Calculated properties

When titanium gallium carbide (Ti$_{3}$GaC$_{4}$) (space group Pm$\bar{3}$m) is calculated with DFT (r2SCAN), the modulus of elasticity in shear is 150 GPa and the Young's modulus is 372 GPa.
When Rh3Ga2S2 (space group R-3m) is calculated with DFT (r2SCAN), the NN Rh–S separation is 2.27 Å, the NN Ga–S separation is 2.62 Å and the NN Rh–Ga separation is 2.65 Å.
When intermetallic NiRh$_{2}$Zn$_{8}$ (space group Immm) is calculated with DFT (r2SCAN), the real part ε$_{1}$ of the complex permittivity for 633 nm light is -5.8 and the ε″(633 nm) is 20.
We ran r2SCANh on BaCd(O$_{2}$)$_{2}$ (space group P2$_{1}$/c) and found that its atomic volume is 14.9 Å^3/atom.
When tungsten carbide (W$_{2}$C$_{3}$) (space group Imm2) is calculated with PET-MAD-S 1.6 (machine-learned potential), the highest Γ-point phonon frequency of the simulation cell is 769.0 cm^-1.
When substitutional nitrogen on the selenium site in Cu$_{2}$MgSiSeS$_{3}$ (space group Cm) is calculated with r2SCAN with HSE06 band edges (remark: further charges may be stable), the unpaired-spin count for q = 0 is 1 and the unpaired-spin count for q = -1 is 0.00.
We ran DFT (r2SCAN) on ScTi3Mn8 (space group Cm) and found that its density is 5.89 g/cm3, its cohesion energy is 3.78 eV per atom and its electronic DOS g(E$_{F}$) is 0.66 per eV per atom.
We ran SevenNet-l3i5 (machine-learned potential) on Sr$_{2}$SiF$_{8}$ (space group C2/m) (+3% uniaxial strain along [001]) and found that its atomic volume is 15.0 Å^3/atom.
We ran r2SCAN+rVV10 shifted to the HSE06 gap on Na3Li3HgBr8 (space group R-3m) and found that its refractive index at 589 nm (E ⊥ c) is 1.92 and its refractive index along the c axis at 589 nm is 1.89.
When zinc-blende BeTe(110) on antifluorite Na$_{2}$O(110), lattice match 2 is calculated with r2SCAN+rVV10, the interface separation energy is 1.47 J/m², the shortest distance across the interface is 1.45 Å and the interface dipole is 3.06 eV.
We ran DFT (r2SCAN) on lanthanum nickel gallium germanide (La$_{4}$Ni$_{2}$GaGe$_{4}$) (space group C2/m) and found that its L* (CIELAB colour) is 76, its color coordinate a* is 1, its b* value is 2 and its C* value in CIELAB color space is 2.
We ran r2SCAN+rVV10 on tetragonal Zr$_{3}$Te(100) on cubic LaMg(100) and found that its interface separation energy is 2.28 J/m², its shortest distance across the interface is 3.03 Å and its ΔΦ (film relative to the substrate) is 0.74 eV.
When LiHI (space group Immm) is calculated with r2SCAN+rVV10, the atomic volume is 26.0 Å^3/atom.
We ran r2SCAN+U on iron uranium oxide (FeUO$_{4}$) (space group Pca2$_{1}$) and found that its ΔE to next VB (same spin) is 0.00 eV.
When Be$_{3}$(PO$_{4}$)$_{2}$·2H$_{2}$O (space group C2/c) is calculated with DFT (r2SCAN), the C$_{11}$ is 119 GPa, the C$_{12}$ is 19.1 GPa, the C$_{13}$ is 48.0 GPa, the C$_{22}$ is 139 GPa, the C$_{23}$ is 15.5 GPa and the C$_{33}$ is 145 GPa.
When intermetallic ZnIn$_{5}$Ga$_{4}$ (space group C2/m) is calculated with DFT (r2SCAN), the avg. Bader charge (Zn) is 0.03 e, the avg. Bader charge (In) is 0.08 e and the avg. Bader charge (Ga) is -0.11 e.